DFT results

## CrNi6Sb [P4/mmm, tetragonal]
DFT-r2SCAN results
log-log slope of magnetic moment versus volume: 1.45
bulk modulus: 193 GPa